First-principles data

crystal; symmetry; theory; mean static permittivity; mean polar phonon [meV]; mean phonon [meV]
Al2GeMgN4; I-42m, No. 121; r²SCAN; 8.2; 104; 61